Calculated properties

| crystal | space group | method | large-polaron binding energy for holes [meV] | electron Fröhlich polaron binding energy [meV] |
|---|---|---|---|---|
| InVO₄ | Cmcm, orthorhombic | r2SCAN | 173 | 268 |
| antiperovskite Ca3BiN | Pm-3m | r2SCAN | 22 | 23 |